Computed values

r²SCAN run on SnIn2FeO6 (P1), 119Sn Mössbauer parameters finished: isomer shift (IS) at the Sn site relative to CaSnO3 or SnO2 = 0.31 mm/s, quadrupole splitting ΔEQ of Sn = -0.30 mm/s, EFG tensor eigenvalue Vzz for Sn = 3.50 ×10²¹ V/m², electric field gradient asymmetry η at the tin nucleus = 0.46
r²SCAN run on SnNa2F4 (C2/c), 119Sn Mössbauer parameters finished: isomer shift (IS) at the Sn site relative to CaSnO3 or SnO2 = 3.10 mm/s, quadrupole splitting ΔEQ of Sn = 2.21 mm/s, EFG tensor eigenvalue Vzz for Sn = -26.2 ×10²¹ V/m², electric field gradient asymmetry η at the tin nucleus = 0.32
r²SCAN+rVV10 run on GaSnBiTe (R3m), 119Sn Mössbauer spectrum finished: isomer shift (IS) at the Sn site relative to CaSnO3 or SnO2 = 1.96 mm/s, electric field gradient asymmetry η at the tin nucleus = 0.00
r²SCAN+rVV10 run on SnInNaCl4 (P2_1/m), 119Sn Mössbauer parameters finished: isomer shift (IS) at the Sn site relative to CaSnO3 or SnO2 = 3.46 mm/s, quadrupole splitting ΔEQ of Sn = 1.77 mm/s, EFG tensor eigenvalue Vzz for Sn = -20.8 ×10²¹ V/m², electric field gradient asymmetry η at the tin nucleus = 0.42
r²SCAN+rVV10 run on K2SnBr6 (P21/c), 119Sn Mössbauer spectrum finished: isomer shift (IS) at the Sn site relative to CaSnO3 or SnO2 = 1.05 mm/s, quadrupole splitting ΔEQ of Sn = 0.07 mm/s, EFG tensor eigenvalue Vzz for Sn = -0.88 ×10²¹ V/m², electric field gradient asymmetry η at the tin nucleus = 0.32
r²SCAN+rVV10 run on IrSnSe3 (P2_1/m), 119Sn Mössbauer parameters finished: isomer shift (IS) at the Sn site relative to CaSnO3 or SnO2 = 2.71 mm/s, quadrupole splitting ΔEQ of Sn = 0.34 mm/s, EFG tensor eigenvalue Vzz for Sn = -3.95 ×10²¹ V/m², electric field gradient asymmetry η at the tin nucleus = 0.51
r²SCAN+rVV10 run on SnZrSe4 (Cmc2_1), 119Sn Mössbauer parameters finished: isomer shift (IS) at the Sn site relative to CaSnO3 or SnO2 = 2.46 mm/s, quadrupole splitting ΔEQ of Sn = 1.85 mm/s, EFG tensor eigenvalue Vzz for Sn = -22.1 ×10²¹ V/m², electric field gradient asymmetry η at the tin nucleus = 0.26
r²SCAN+rVV10 run on SnMnCu2TeSe3 (Cm), 119Sn Mössbauer parameters finished: isomer shift (IS) at the Sn site relative to CaSnO3 or SnO2 = 1.97 mm/s, quadrupole splitting ΔEQ of Sn = 0.24 mm/s, EFG tensor eigenvalue Vzz for Sn = -2.87 ×10²¹ V/m², electric field gradient asymmetry η at the tin nucleus = 0.27
r²SCAN+rVV10 run on SnHgAg2Te2S2 (Fmm2), 119Sn Mössbauer parameters finished: isomer shift (IS) at the Sn site relative to CaSnO3 or SnO2 = 1.72 mm/s, quadrupole splitting ΔEQ of Sn = 0.07 mm/s, EFG tensor eigenvalue Vzz for Sn = -0.79 ×10²¹ V/m², electric field gradient asymmetry η at the tin nucleus = 0.32
r²SCAN run on SnVP2O8 (P2_1/m), 119Sn Mössbauer parameters finished: isomer shift (IS) at the Sn site relative to CaSnO3 or SnO2 = 0.11 mm/s, quadrupole splitting ΔEQ of Sn = 0.68 mm/s, EFG tensor eigenvalue Vzz for Sn = -7.27 ×10²¹ V/m², electric field gradient asymmetry η at the tin nucleus = 0.92
r²SCAN run on Sn2AsS (R-3m), 119Sn Mössbauer parameters finished: isomer shift (IS) at the Sn site relative to CaSnO3 or SnO2 = 3.07 mm/s, quadrupole splitting ΔEQ of Sn = -0.12 mm/s, EFG tensor eigenvalue Vzz for Sn = 1.45 ×10²¹ V/m², electric field gradient asymmetry η at the tin nucleus = 0.00
r²SCAN run on SnBa4P (P4/mmm), 119Sn Mössbauer parameters finished: isomer shift (IS) at the Sn site relative to CaSnO3 or SnO2 = 1.88 mm/s, quadrupole splitting ΔEQ of Sn = 0.03 mm/s, EFG tensor eigenvalue Vzz for Sn = -0.33 ×10²¹ V/m², electric field gradient asymmetry η at the tin nucleus = 0.00